crystal & space group & functional & plasma frequency [eV] & rms Fermi velocity [×10⁵ m/s] & resistivity times mean free path [×10⁻¹⁶ Ω m²] & lowest plasma frequency [eV] & highest plasma frequency [eV] & resistivity times mean free path along best axis [×10⁻¹⁶ Ω m²] \\
\hline
MgRh2Zn8 & C2/m & r2SCAN & 5.45 & 7.79 & 13.4 & 4.52 & 5.88 & 11.4 \\
BaAuI6 & P-1 & r2SCAN+rVV10 & 2.55 & 7.36 & 73.9 & 0.51 & 4.32 & 29.0 \\
tetragonal Sr2PdAg3Ga4 & P-4m2 & r2SCAN & 5.34 & 6.99 & 12.9 & 3.63 & 6.02 & 10.1 \\
LaZr3 & P4/mmm & r2SCAN & 4.59 & 4.06 & 10.1 & 4.13 & 4.80 & 8.71 \\